Computed values

Calculations on W2IrCu [Cmmm] with BEEF-vdW yield a density of electronic states g(E) within roughly 0.2 eV on either side of the Fermi level of 0.628 states/eV per atom, a direction-averaged Drude plasma frequency of 5.944 eV and a direction-averaged ρλ of 8.661 10⁻¹⁶ Ω m².